DFT results

Compound	Symmetry	Method	Result
hexagonal KAs4O6(N3)	P6/mmm	r²SCAN	As quadrupolar coupling constant CQ (absolute value) 196 MHz; highest nuclear quadrupole resonance frequency of arsenic 98.1 MHz; principal EFG component Vzz at the O site 10.4 ×10²¹ V/m²; O quadrupolar asymmetry parameter ηQ 0.94; O quadrupolar coupling constant CQ (absolute value) 6.44 MHz; highest nuclear quadrupole resonance frequency of oxygen 1.72 MHz
BaAg2VSeS3	P1	r²SCAN	V quadrupolar coupling constant CQ (absolute value) 5.52 MHz; highest nuclear quadrupole resonance frequency of vanadium 1.18 MHz; principal EFG component Vzz at the Se site -8.98 ×10²¹ V/m²; Se quadrupolar asymmetry parameter ηQ 0.73